First-principles data

Calculations on Sb₈Se₉S₃ in No. 2 with r2SCAN+rVV10 yield an average Bader volume per Sb atom of 23.6 Å3, an average Bader volume per Se atom of 30.4 Å3 and an average Bader volume per S atom of 27.2 Å3.
With DFT (r2SCAN), we obtain for Sr6MgSi2 in Immm an average Bader volume per Sr atom of 27.6 Å3, an average Bader volume per Mg atom of 70.3 Å3 and an average Bader volume per Si atom of 44.9 Å3.
With r2SCAN+U, we obtain for NiPdUO₆ in No. 102 an average Bader volume per Ni atom of 8.7 Å3, an average Bader volume per Pd atom of 11.1 Å3, an average Bader volume per U atom of 14.1 Å3 and an average Bader volume per O atom of 12.0 Å3.
With DFT (r2SCAN), we obtain for SrGa2Ge2O8 in P21/c an average Bader volume per Sr atom of 18.0 Å3, an average Bader volume per Ga atom of 8.9 Å3, an average Bader volume per Ge atom of 8.0 Å3 and an average Bader volume per O atom of 17.2 Å3.